Computed values

Within r²SCAN, Au₂GeSb in Pmmn is found to have a volume of the unit cell of 173.5 Å³ and a number of formula units Z of 2. Within GGA-PBEsol, CaScAu₂Pb₂ in P3̄m1 (remark: doubtful: it relaxed to a cell whose proportions differ from the given one's by over 8%) is found to have a conventional cell volume of 139.8 Å³, a number of formula units Z of 1 and a volume per atom of 23.30 Å³. Within HSE06, MgSnAs2 in Pna21 is found to have a unit-cell volume of 443.3 Å³, a number of formula units Z of 4 and a volume per atom of 27.71 Å³. Within MACE-MPA-0 (machine-learned potential), Ca₃LaAl₈ in P3m1 is found to have a volume of the conventional unit cell of 258.2 Å³ and a number of atoms in the cell of 12. RbKNaSb in P6̄m2 was studied in SCAN, where its conventional cell volume (Z = 2) equals 314.4 Å³ and its volume per atom equals 39.30 Å³. NpTe in Pm-3m was studied in r²SCAN, where its unit cell volume equals 55.53 Å³, its number of formula units Z equals 1 and its volume per atom equals 27.77 Å³. Within r²SCAN+rVV10, C₁₀H₁₀CuN₆O₆ in P1̄ is found to have a volume of the conventional unit cell (33 atoms) of 345.5 Å³. Within r²SCAN, Mn₂BC in Cmcm is found to have a conventional cell volume of 136.0 Å³ and a number of formula units Z of 4. InGaSe3 in P21/m was studied in LDA, where its cell volume V (Z = 2) equals 262.7 Å³. Within HSE06, Zr4O2SbS in P-6m2 is found to have a unit cell volume of 127.3 Å³ and a number of atoms in the cell of 8. La4Ni3Ir in Pmm2 was studied in LDA, where its cell volume V (Z = 1) equals 170.8 Å³. Within OFR2, Mg₆CuGa in I4/mmm is found to have a unit cell volume of 306.4 Å³, a number of formula units Z of 2 and a volume per atom of 19.15 Å³. Ti₂VC₂Si in P6₃mc was studied in PET-OMAD-S (machine-learned potential), where its cell volume equals 134.5 Å³ and its number of atoms in the cell equals 12. ZrMo2Cr in P2/m was studied in SevenNet-0 (machine-learned potential) (remark: doubtful: it relaxed to a cell whose proportions differ from the given one's by over 8%), where its cell volume equals 66.67 Å³ and its number of formula units Z equals 1. La₂CoInBi in P4/mmm was studied in r²SCAN+rVV10, where its unit-cell volume equals 135.4 Å³ and its number of atoms in the cell equals 5. Within PET-OMat-S (machine-learned potential), Al₂S₃ in Cc is found to have a conventional cell volume (20 atoms) of 445.5 Å³. Within PET-MAD-S 1.6 (machine-learned potential), CaF2-type NiSi₂ is found to have a volume of the conventional unit cell (12 atoms) of 154.8 Å³ and a volume per atom of 12.90 Å³. Within rev-vdW-DF2, InAl₃Se₄ in P6₃mc is found to have a unit cell volume of 418.9 Å³ and a number of formula units Z of 2. Gd₃ZrO in P4̄m2 was studied in HSE06, where its volume of the conventional unit cell (Z = 1) equals 120.1 Å³ and its volume per atom equals 24.02 Å³. Within LDA, Ni₆Si₂Ge in P6̄ is found to have a cell volume V of 95.75 Å³, a number of formula units Z of 1 and a volume per atom of 10.64 Å³. Cs2NaAs7 in P21 was studied in r²SCAN+rVV10, where its volume of the unit cell (Z = 2) equals 658.2 Å³. Within BEEF-vdW, HgAl₂PbBr₄ in C2/m is found to have a unit cell volume of 574.6 Å³ and a number of atoms in the cell of 16. Na₂O in P4₂/mnm was studied in GGA-PBEsol, where its unit cell volume equals 98.81 Å³ and its number of atoms in the cell equals 6. Ta₃Au in R3̄m was studied in r²SCAN, where its volume of the unit cell (hexagonal axes, 12 atoms) equals 211.8 Å³. Within r²SCAN, OsGe₄P₄ in P1 is found to have a volume of the unit cell (Z = 1) of 163.5 Å³. Nb₃CrN₃ in Immm was studied in GGA-PBEsol, where its cell volume V equals 152.8 Å³, its number of atoms in the cell equals 14 and its volume per atom equals 10.91 Å³. Within r²SCAN+rVV10, Ba₂OIBr in Ima2 is found to have a unit-cell volume of 666.0 Å³ and a number of formula units Z of 4. Within GFN1-xTB (tight binding), PbSi₃C₂Ge₂ in Pmm2 is found to have a unit cell volume of 150.2 Å³, a number of atoms in the cell of 8 and a volume per atom of 18.77 Å³. CaMg₈Ag₄ in I4/mmm was studied in r²SCAN, where its unit cell volume (26 atoms) equals 546.5 Å³ and its volume per atom equals 21.02 Å³. In2ClI in Amm2 was studied in rVV10, where its unit cell volume (8 atoms) equals 275.5 Å³. Within rev-vdW-DF2, CuO in P4/nmm is found to have a cell volume (4 atoms) of 47.24 Å³ and a volume per atom of 11.81 Å³. Cs₂Te in I4̄2d was studied in r²SCAN+rVV10, where its cell volume (Z = 8) equals 1457 Å³.